Simulation summary

Q: What does r2SCAN with spin–orbit coupling give for p-type conduction in Ag2CuSbS4 (I-42m, #121) (remark: The undoped crystal's own electrons and holes change the coefficient by 10 μV/K or more up to 10¹⁹ per cm³ at 300 K, up to 10²⁰ at 600 K and up to 10²⁰ at 900 K, and the second set's often at heavier doping and lower temperature too. Those values, of which some even have their sign reversed, hang on the gap, and on giving electrons and holes the same relaxation time. r2SCAN usually makes a gap too narrow. HSE06 gives these bands a gap of 0.68 eV)?
A: The Seebeck coefficient at 300 K (doping 1e+18 per cm³) is -23 μV/K, the Seebeck coefficient at 300 K (doping 1e+19 per cm³) is 223 μV/K, the Seebeck coefficient at 300 K (doping 1e+20 per cm³) is 168 μV/K and the Seebeck coefficient at 300 K (doping 1e+21 per cm³) is 74 μV/K.